Simulation summary

r2SCAN gives PtGeO3 in #14 a crystallographic density Dx of 10.03 g cm⁻³, a formation energy with respect to competing phases of 65 meV/atom, a cohesive energy of the solid of 4.84 eV per atom and a density of states at the Fermi energy of 0.20 per eV per atom.
r2SCAN+rVV10 predicts that K3AgTe in R3c has a crystallographic density Dx of 2.39 g cm⁻³, a formation energy with respect to competing phases of 215 meV/atom and a cohesive energy of the solid of 2.20 eV per atom.
r2SCAN gives Al2CaS4 in #70 a crystallographic density Dx of 2.41 g cm⁻³, a formation energy with respect to competing phases of -47 meV/atom and a cohesive energy of the solid of 4.65 eV per atom.
r2SCAN gives Mg6SeS5 in #12 a crystallographic density Dx of 2.95 g cm⁻³, a formation energy with respect to competing phases of 9 meV/atom and a cohesive energy of the solid of 3.93 eV per atom.
r2SCAN predicts that AlCo4Ce in #65 has a crystallographic density Dx of 7.58 g cm⁻³, a formation energy with respect to competing phases of 76 meV/atom, a cohesive energy of the solid of 4.58 eV per atom and a density of states at the Fermi energy of 1.06 per eV per atom.
r2SCAN+rVV10 predicts that Ge30Te9Se61 glass (at.%) (remark: a learned potential made the glass) has a mass density ρm of 4.33 g cm⁻³.
r2SCAN predicts that Cu4RuNb in #216 has a crystallographic density Dx of 9.834 g cm⁻³, an average nearest-neighbor distance of 2.506 Å, a lattice constant a of 6.714 Å and an average Ru-site bond length (16 nearest neighbors) of 2.814 Å.
r2SCAN predicts that GaMn2C MAX phase in #194 has a crystallographic density Dx of 7.05 g cm⁻³, a formation energy with respect to competing phases of -15 meV/atom, a cohesive energy of the solid of 4.40 eV per atom and a density of states at the Fermi energy of 0.39 per eV per atom. Measurements on it find a density of 6.96 g/cm³ (theoretical density from lattice parameters).
r2SCAN+rVV10 gives (TiO2)0.592(Bi2O3)0.232(Nb2O5)0.176 glass (remark: a learned potential made the glass) a dens. of 5.966 g cm⁻³, an elastic modulus of 80.435 GPa, a mean cationic coordination number ⟨CN⟩ of 5.743, an avg. bond length of 2.083 Å and a formation energy of -2.643 eV per atom.
r2SCAN gives Pd2ZnSiO5 in #17 a crystallographic density Dx of 5.80 g cm⁻³, a formation energy with respect to competing phases of 63 meV/atom, a cohesive energy of the solid of 4.75 eV per atom and a density of states at the Fermi energy of 0.08 per eV per atom.
r2SCAN predicts that TiSO6H2 in #14 has a crystallographic density Dx of 2.42 g cm⁻³ and a cohesive energy of the solid of 4.77 eV per atom. In the lab, TiSO6H2 (orthorhombic, P212121) shows a density of 2.71 g/cm³.
r2SCAN+rVV10 gives BeHCl in #12 a crystallographic density Dx of 1.62 g cm⁻³ and a cohesive energy of the solid of 3.38 eV per atom.
r2SCAN gives Zr41Be23Ti14Cu12Ni10 glass (at.%) (remark: a learned potential made the glass) a mass density ρm of 6.05 g cm⁻³.
r2SCAN predicts that Hf4AlAsN2 in P-6m2 has a crystallographic density Dx of 11.32 g cm⁻³, an average nearest-neighbor distance of 2.401 Å, a lattice constant a of 3.295 Å, a lattice constant c of 13.17 Å and an average Hf-site bond length (3 nearest neighbors) of 2.267 Å.
r2SCAN+U predicts that CoTlF5 in #15 has a crystallographic density Dx of 5.89 g cm⁻³.
r2SCAN gives Mg2(BO3)F in Pnma a crystallographic density Dx of 3.09 g cm⁻³, a formation energy with respect to competing phases of 4 meV/atom and a cohesive energy of the solid of 5.82 eV per atom.